Calculated properties

Task: estimate the r²SCAN result for CeIr₃B (space group No. 221).
Answer: calculated density 15.79 g/cc, energy relative to competing phases 136 meV per atom and atomisation energy per atom 6.90 eV atom⁻¹

Task: estimate the GGA-PBEsol result for Co₆CuRuAl₄ (space group No. 107).
Answer: calculated density 7.475 g/cc, mean nearest-neighbour distance 2.430 angstrom, unit cell dimension a 3.904 angstrom, unit-cell edge length c 18.25 angstrom, average bond length from Cu to its 14 closest atoms 2.689 angstrom and average bond length from Ru to its 14 closest atoms 2.682 angstrom

Q: What does r²SCAN+U give for FeAlVO₅ (space group No. 15)?
A: The calculated density is 3.82 g/cc and the energy relative to competing phases is 141 meV per atom.

Q: What does r²SCAN give for Mg₃PN (space group No. 167)?
A: The calculated density is 2.72 g/cc.

Q: What does r²SCAN give for In₃BP₃Sb (space group No. 38)?
A: The calculated density is 4.979 g/cc, the mean nearest-neighbour distance is 2.307 angstrom, the unit cell dimension a is 4.061 angstrom, the cell parameter along the b axis is 8.055 angstrom, the unit-cell edge length c is 11.62 angstrom and the mean distance between the indium site and the 4 closest atoms is 2.588 angstrom.

Task: estimate the r²SCAN result for Ca2NbMoO6 (space group P21/c).
Answer: calculated density 5.00 g/cc, energy relative to competing phases 26 meV per atom and atomisation energy per atom 6.23 eV atom⁻¹

Q: What does r²SCAN give for LiMn₂Al₈ (space group No. 14)?
A: The calculated density is 3.20 g/cc, the energy relative to competing phases is 152 meV per atom, the atomisation energy per atom is 3.39 eV atom⁻¹ and the N(EF) is 0.37 per eV per atom.

Task: estimate the r²SCAN result for Ce3Os (space group Pnma).
Answer: calculated density 8.97 g/cc